Calculated properties

## bismuth cobalt selenide BiCoSe₂ [R-3m]
r2SCAN results
atomic volume: 22.6 Å³ per atom

## C₁₄H₁₂BrN₅O₂ [P-1]
r2SCAN+rVV10 results
atomic volume: 10.1 Å³ per atom

## CuAgZnSnS4 [I-4]
r2SCAN results
atomic volume: 21.3 Å³ per atom

## scandium indium oxide Sc₃InO₆ [R-3]
r2SCAN+D3(BJ) results
atomic volume: 12.2 Å³ per atom

## BaYAg2 [P4/mmm]
r2SCAN results
atomic volume: 28.3 Å³ per atom

## gadolinium chromium carbide Gd₂Cr₂C₃ [C2/m]
r2SCAN results
atomic volume: 13.8 Å³ per atom

## cesium rhenium oxide CsReO₄ [P2₁3]
PBE0 results
atomic volume: 24.5 Å³ per atom

## CdGa₂Te₂Se₂ [C2]
HSE06 results
atomic volume: 29.6 Å³ per atom